Simulation summary

Cs2Nb3Sn5I (P-6m2) was studied in DFT-PBEsol, where its total magnetic moment equals 0.00 μB per formula unit.